With PBEsol, we obtain for the Au-Al compound Au<sub>3</sub>Al<sub>2</sub> in R-3m a cell volume (hexagonal axes, Z = 3) of 249.2 Å³.
With HSE06, we obtain for cesium hafnium oxide (Cs<sub>2</sub>HfO<sub>3</sub>) in Cmcm a conventional cell volume of 521.3 Å³ and a number of atoms in the cell of 24.